DFT results

According to G0W0 with the Bethe-Salpeter equation (from r2SCAN), Sr8Ga8O19 (Cm) has a calculated optical gap by G0W0 and the Bethe-Salpeter equation of 3.54 eV and a calculated binding energy of the exciton that the optical gap counts of 0.41 eV.

At the G0W0 with the Wannier-Mott model (from r2SCAN) level, ZnInGaS4 (I-4) (remark: with the binding by the Wannier-Mott model) shows a calculated optical gap by G0W0 and the Bethe-Salpeter equation of 3.33 eV and an energy of the lowest direct exciton by G0W0 and the Bethe-Salpeter equation of 3.33 eV.